Calculated properties

## Cu4Au5 (space group #139)
EAM (force field) results
volume of the conventional unit cell: 266.8 Å³
number of atoms in the cell: 18

## CeNiTeO6 (space group P42nm)
r²SCAN+U results
unit cell volume: 227.3 Å³
number of formula units Z: 2

## SnZrS3 (space group #62)
r²SCAN+D3 results
cell volume V (20 atoms): 478.6 Å³

## Sn2In6Zn (space group #12)
r2SCAN results
volume of the unit cell (Z = 2): 458.5 Å³
volume per atom: 25.47 Å³

## CrB-type manganese monoboride
PET-OMat-S (machine-learned potential) results
cell volume V: 66.55 Å³
number of formula units Z: 4

## Sr2ZrRuO6 (space group P4/mmm)
LDA results
remark: doubtful
volume of the conventional unit cell: 125.5 Å³
number of atoms in the cell: 10

## rubidium chlorochromate (RbCrO3Cl) (space group #14)
r2SCAN results
cell volume (Z = 4): 488.9 Å³

## fluorite-type LaH2 (space group Fm-3m)
revTPSS results
volume of the unit cell (Z = 4): 179.6 Å³

## CdI2-type magnesium iodide
PBE+D3(BJ) results
unit cell volume: 100.5 Å³
number of atoms in the cell: 3

## Ti2NBr (space group #187)
PBE results
volume of the unit cell: 55.13 Å³
number of formula units Z: 1

## AlNb4Ti5 (space group #123)
r²SCAN+SOC results
conventional cell volume: 171.7 Å³
number of formula units Z: 1

## Al6RhRuW4 (space group #164)
r2SCAN results
unit-cell volume: 171.6 Å³
number of formula units Z: 1

## Sn2HfO6 (space group #139)
MACE-MPA-0+D3(BJ) (machine-learned potential) results
unit cell volume: 194.8 Å³
number of formula units Z: 2

## AlNbN2 (space group #141)
SG4 results
unit cell volume (16 atoms): 152.6 Å³

## SnSi2CGe2 (space group #156)
rev-vdW-DF2 results
unit cell volume: 110.2 Å³
number of atoms in the cell: 6

## AlMo3Nb3Ta (space group #146)
r2SCAN results
conventional cell volume (hexagonal axes, Z = 3): 403.1 Å³

## InBiNa4O6 (space group #5)
HSE06 results
volume of the unit cell: 304.3 Å³
number of atoms in the cell: 24

## BiAuK2 (space group #63)
r2SCAN results
unit cell volume (16 atoms): 569.2 Å³

## TaPO5 (space group P4/nmm)
PBE results
volume of the unit cell (Z = 2): 171.7 Å³

## N2S5F2 (space group #1)
r²SCAN+rVV10 results
volume of the conventional unit cell: 169.4 Å³
number of formula units Z: 1
volume per atom: 18.82 Å³

## Co2YLa (space group #26)
r2SCAN results
unit cell volume: 184.6 Å³
number of atoms in the cell: 8
volume per atom: 23.08 Å³

## Pt2NiNb (space group #139)
r²SCAN+rVV10 results
cell volume V: 115.1 Å³
number of atoms in the cell: 8

## Sc5InN5 (space group P4/mmm)
PBEsol results
volume of the unit cell: 138.1 Å³
number of atoms in the cell: 11

## NpAc3K4S8 (space group #166)
r²SCAN+rVV10 results
conventional cell volume (hexagonal axes): 1430 Å³
number of formula units Z: 3
volume per atom: 29.80 Å³